DFT results

At the an optimally tuned hybrid (PBE-based) level, triclinic Cs$_{6}$RbSiAs$_{7}$S$_{15}$ in P-1 shows a tuned percentage of short-range HF exchange of 30.1 % and a quadratic spread of the Wannier function used to tune the functional of 2.40 Å².
According to an optimally tuned hybrid (PBE-based), tetragonal silver zinc tin sulfide (Ag$_{2}$ZnSnS$_{4}$) in I-4 has a tuned percentage of short-range HF exchange of 27.2 % and a quadratic spread of the Wannier function used to tune the functional of 2.21 Å².
According to an optimally tuned hybrid (PBE-based), orthorhombic MgSiAsP in I2$_{1}$2$_{1}$2$_{1}$ has a tuned percentage of short-range HF exchange of 29.0 % and a quadratic spread of the Wannier function used to tune the functional of 3.11 Å².